First-principles data

formula; space group; system; functional; remark; result
monoclinic Na₂BeSiO₄; P2₁/c; Be(Si) center; r²SCAN with HSE06 band edges; further charges may be stable; emission width at 300 K (hole capture at charge -2) 0.69 eV
rhombohedral rubidium yttrium sulfide (RbYS₂); R3̄m; Yᵢ center; r²SCAN+rVV10 with HSE06 band edges; further charges may be stable; emission width at 300 K (hole capture at charge +2) 0.32 eV
chalcopyrite MgSiAs₂; -; As(Si) center; r²SCAN with HSE06 band edges; -; emission width at 300 K (hole capture at charge 0) 0.24 eV
zinc-blende GaP; -; V(Ga) center; r²SCAN with HSE06 band edges; further charges may be stable; emission width at 300 K (hole capture at charge 0) 0.32 eV
hexagonal BaSnSi₃O₉; P6̄c2; V(O) center, Wyckoff site 6k, x = 0.42, y = 0.28, z = 0.25; r²SCAN with HSE06 band edges; further charges may be stable; emission width at 300 K (electron capture at charge +2) 0.82 eV
KTP-type RbTiO(PO₄); -; Ga(Ti) center, 4a site at (0.25, 0.76, 0.82); r²SCAN with HSE06 band edges; -; emission width at 300 K (electron capture at charge 0) 0.85 eV
cubic tin sulfide (SnS₂); Fd3̄m; Sn(S) center; r²SCAN with HSE06 band edges; further charges may be stable; emission width at 300 K (hole capture at charge +2) 0.40 eV
Ca3InP3; Pnma; P on In's site; r²SCAN with HSE06 band edges; further charges may be stable; emission width at 300 K (electron capture at charge +2) 0.33 eV
rhombohedral KAsF₆; R3̄m; Ge(As) center; r²SCAN with HSE06 band edges; further charges may be stable; emission width at 300 K (electron capture at charge 0) 1.02 eV
double perovskite Sr₂ScSbO₆; P2₁/c; V(Sr) center; r²SCAN with HSE06 band edges; -; emission width at 300 K (electron capture at charge -1) 0.67 eV
tetragonal AgCu₂PSe₄; I4̄2m; Cuᵢ center; r²SCAN with HSE06 band edges; further charges may be stable; emission width at 300 K (hole capture at charge -1) 0.25 eV
trigonal K₂GeF₆; -; O(F) center; r²SCAN with HSE06 band edges; -; emission width at 300 K (hole capture at charge -1) 0.85 eV
weberite-type La3TaO7; Cmcm; O vacancy, site 16h at 0.12 0.32 0.53; r²SCAN with HSE06 band edges; "further charges may be stable; By its imaginary polar vibration the perfect crystal would distort at 0 K, and these numbers are for the undistorted form"; emission width at 300 K (hole capture at charge +1) 0.66 eV
rock-salt CaS; Fm-3m; interstitial H; r²SCAN with HSE06 band edges; -; emission width at 300 K (hole capture at charge -1) 0.52 eV
monoclinic cobalt niobium oxide (CoNbO₄); C2/m; Co(Nb) center; r²SCAN with HSE06 band edges; -; emission width at 300 K (hole capture at charge -2) 0.45 eV
chalcopyrite MgSiP2; I-42d; As on Si's site; r²SCAN with HSE06 band edges; -; emission width at 300 K (hole capture at charge 0) 0.28 eV
2H-MoTe₂; P6₃/mmc; F(Te) center; HSE; -; emission width at 300 K (electron capture at charge +1) 0.30 eV
tetragonal ZnGa₂SiAs₄; I4̄2m; Cr(Zn) center; r²SCAN with HSE06 band edges; -; emission width at 300 K (hole capture at charge -1) 0.19 eV
monoclinic SrAl₂GeO₆; C2/c; Ga(Ge) center; r²SCAN with HSE06 band edges; further charges may be stable; emission width at 300 K (electron capture at charge 0) 0.75 eV
monoclinic K₃VO₃S; P2₁/m; F(O) center, 2e Wyckoff site, (x, y, z) = (0.69, 0.25, 0.52); r²SCAN with HSE06 band edges; -; emission width at 300 K (hole capture at charge 0) 0.61 eV
3C-SiC; -; Li(Si) center; r²SCAN with HSE06 band edges; further charges may be stable; emission width at 300 K (hole capture at charge -1) 0.40 eV
orthorhombic strontium indium selenide (SrIn₂Se₄); Fddd; Seᵢ center; r²SCAN+rVV10 with HSE06 band edges; further charges may be stable; emission width at 300 K (hole capture at charge -2) 0.43 eV
Li2MgBr4; Cmmm; Sc on Mg's site; r²SCAN with HSE06 band edges; -; emission width at 300 K (hole capture at charge 0) 0.49 eV
La2MgGeO6; R-3; Er on La's site; r²SCAN with HSE06 band edges; -; emission width at 300 K (electron capture at charge +1) 0.73 eV